Simulation summary

We ran DFT (r2SCAN) on orthorhombic Ge2SeS (Pmc2_1, #26) and found that its large-polaron binding energy for holes is 24 meV and its Fröhlich binding energy for electrons is 14 meV.
When orthorhombic SrGdAuTe2Se (Cmcm, #63) is calculated with r2SCAN+rVV10, the average volume per atom is 28 Å³/atom.
When tetragonal CoNiPd2 (I4/mmm, #139) is calculated with DFT (r2SCAN), the magnetic moment is 0.9 μB per atom.
We ran DFT (r2SCAN) on tetragonal ScFeRh4Ga2 (P4/mmm, #123) and found that its principal EFG component Vzz at the Sc site is 0.21 ×10²¹ V/m², its EFG asymmetry parameter η at the Sc site is 0.00, its absolute value of the nuclear quadrupole coupling constant of scandium is 1.13 MHz, its highest nuclear quadrupole resonance frequency of scandium is 0.243 MHz, its principal EFG component Vzz at the Fe site is 2.51 ×10²¹ V/m² and its EFG asymmetry parameter η at the Fe site is 0.00.
We ran DFT (r2SCAN) on tetragonal Fe5Co2 (I4/mmm, #139) and found that its ħω_p is 6.05 eV, its rms Fermi velocity ⟨v_F²⟩^(1/2) is 6.86 ×10⁵ m/s, its resistivity–mean free path product (ρλ) is 11.5 ×10⁻¹⁶ Ω m², its smallest principal plasma frequency is 6.00 eV, its Drude plasma energy (maximum over directions) is 6.15 eV and its resistivity scaling figure of merit ρλ for the best axis is 10.8 ×10⁻¹⁶ Ω m².
We ran HSE06 + SOC on tetragonal AgIn3P2Se2 (P-4m2, #115) and found that its Seebeck coefficient S of the undoped material at 600 K is -599 uV/K and its Seebeck coefficient S of the undoped material at 900 K is -397 uV/K.
We ran DFT (r2SCAN) on tetragonal ScMg2Au3 (P4/mmm, #123) and found that its stiffness matrix element C11 is 122 GPa, its stiffness matrix element C12 is 73.4 GPa, its stiffness matrix element C13 is 84.5 GPa, its stiffness matrix element C33 is 126 GPa, its stiffness matrix element C44 is 54.2 GPa and its stiffness matrix element C66 is 54.0 GPa.
We ran DFT (r2SCAN) on PdGa4Al (I4/mcm) and found that its average volume per atom is 17 Å³/atom.
We ran strained cells' levels (r2SCAN, without spin-orbit coupling) on monoclinic IrSbAs (P2_1/c, #14) (temperature: 600, bands: hse06, carriers: holes, doping: 19) and found that its hole deformation potential is 1.9 eV.
We ran PBEsol+DMFT on rhombohedral V3Mn2Al2(10-11) (R-3m, #166) (3.5 Å film) and found that its calculated electronic band gap is 0.0 eV.
When orthorhombic SrPtO3 (Cmcm, #63) is calculated with r2SCAN shifted to the HSE06 gap, the refractive index along the a axis at 589 nm is 2.58, the real part of the refractive index for E ∥ b at 589 nm is 2.32 and the RI at 589 nm (along c) is 2.68.
We ran DFT (r2SCAN) on rhombohedral silicon dioxide (R-3m, #166) and found that its formation enthalpy is -3.0 eV per atom. In the lab, SiO2 (cristobalite) shows a formation enthalpy of -909.5 kJ/mol (298 K).
We ran hybrid DFT (HSE06) on the Ni_{Al} defect in aluminum-nitrogen glass (50 at.% Al and 50 at.% N) (remark: this method failed its lab check in oxides; a learned potential made the glass) and found that its standard deviation of the (0/-1) trap level above EV among sites is 0.22 eV and its standard deviation of the (-1/-2) trap level above EV among sites is 0.55 eV.
We ran DFT (r2SCAN) on orthorhombic Nb2Ni3Zn (Fmmm, #69) and found that its real part of the dielectric function at 633 nm is 4.1 and its imaginary part of the relative permittivity at 633 nm is 28.
When rhombohedral Y2Ni6B (R-3m, #166) is calculated with DFT (r2SCAN), the R(450 nm) is 51 %, the R(550 nm) is 57 %, the R(633 nm) is 58 % and the R(650 nm) is 57 %.
We ran r2SCAN + SOC on electrons in tetragonal Zn2TeSe (I-42d, #122) and found that its maximum power factor divided by relaxation time at room temperature is 1.4 ×10¹⁰ W/(m K² s), its maximum power factor divided by relaxation time at 600 K is 3.7 ×10¹⁰ W/(m K² s) and its maximum power factor divided by relaxation time at 900 K is 9.7 ×10¹⁰ W/(m K² s).
When tetragonal HfZr3O8 (I-42m, #121) is calculated with DFT (r2SCAN), the percentage change in lattice constant a for a volume change of 1% is 0.24 and the percent c-axis strain at 1% volumetric strain is 0.51.
When trigonal Rb3K(CO3)2 (P-3m1, #164) is calculated with DFT (r2SCAN), the principal EFG component Vzz at the O site is -12.3 ×10²¹ V/m², the EFG asymmetry parameter η at the O site is 0.94, the absolute value of the nuclear quadrupole coupling constant of oxygen is 7.60 MHz and the highest nuclear quadrupole resonance frequency of oxygen is 2.03 MHz.
We ran DFT (r2SCAN) on Li2CaZrF8 (I-4) and found that its splitting of the top two valence bands is 0.00 eV.
We ran PET-OMat-S (machine-learned potential) on orthorhombic Nb4ZrB6 (Cmmm, #65) and found that its formation enthalpy is -0.8 eV per atom.
We ran DFT (LDA) on the V_{Ga}⁰ defect (site 1 of 3) in trigonal Ga3BN3P (P3m1, #156) (32-atom cell) (remark: doubtful: the moment doesn't fit the electron count, so bands are partly filled on this k-mesh) and found that its total magnetic moment per cell is 2 μ_B and its maximum spin magnetic moment on a single atom is 0.441 μ_B.
We ran r2SCAN+rVV10 shifted to the HSE06 gap on tetragonal Rb2TlTaS4 (I-4, #82) and found that its static index of refraction (electronic only) is 2.14, its optical permittivity ε_opt is 4.57, its real part of the complex refractive index at 589 nm is 2.29, its long-wavelength refractive-index anisotropy is 0.132, its birefringence (λ = 589 nm) is 0.152 and its threshold energy for direct absorption of 1 per micrometer is 2.78 eV.
When orthorhombic Sc3CSb (Cmmm, #65) is calculated with DFT (r2SCAN), the R(450 nm) is 39 %, the R(550 nm) is 36 %, the R(633 nm) is 40 % and the R(650 nm) is 40 %.
We ran DFT (r2SCAN) on GdLuCu2Ge2 (P3m1) and found that its Gd 5d PDOS at EF (states/eV/Gd atom) is 0.27, its Gd 4f PDOS at EF (states/eV/Gd atom) is 0.011, its Lu 5d PDOS at EF (states/eV/Lu atom) is 0.23, its Lu 4f PDOS at EF (states/eV/Lu atom) is 0.001, its Cu 3d PDOS at EF (states/eV/Cu atom) is 0.058 and its Ge 4s PDOS at EF (states/eV/Ge atom) is 0.004.
When the N_{S} defect in monoclinic barium disulfide (C2/c, #15) (in the growth that favours it most) is calculated with r2SCAN+rVV10 with HSE06 band edges, the defect formation energy ΔHD,q (q = +1, EF = EV) is 2.78 eV, the defect formation energy ΔHD,q (q = 0, EF = EV) is 3.75 eV and the defect formation energy ΔHD,q (q = -1, EF = EV) is 5.63 eV.
When hexagonal ZrTiB4 (P6/mmm, #191) is calculated with DFT (r2SCAN) (remark: doubtful: two programs disagree under PBEsol), the e-ph resistivity at room temperature (I ∥ c) is 7.705 μΩ-cm.
When orthorhombic CaLaNi (Immm, #71) is calculated with r2SCAN+rVV10, the mass density is 4.56 g/cm3.
When Ga2AlN3 (P31m) is calculated with DFT (PBEsol) (remark: without LO-TO splitting), the highest-frequency Γ mode without LO–TO splitting is 696 cm⁻¹.
We ran r2SCAN + SOC on holes in tetragonal lanthanum copper oxytelluride (P4/nmm, #129) and found that its maximum power factor divided by relaxation time at room temperature is 4.1 ×10¹⁰ W/(m K² s), its maximum power factor divided by relaxation time at 600 K is 13 ×10¹⁰ W/(m K² s) and its maximum power factor divided by relaxation time at 900 K is 24 ×10¹⁰ W/(m K² s).
We ran DFT (r2SCAN) on MnPt2Ga2 (Pmmn) and found that its average volume per atom is 16 Å³/atom.
When monoclinic Sc3Np(BO3)4 (C2, #5) is calculated with DFT (r2SCAN), the calculated minimum vertical gap between the valence and conduction bands is 2.01 eV.
When rhombohedral Hf2Zr2Os2PdPtSb4(10-17) (R3m, #160) is calculated with DFT (r2SCAN) (remark: may be polar), the surface energy is 1.7 J/m².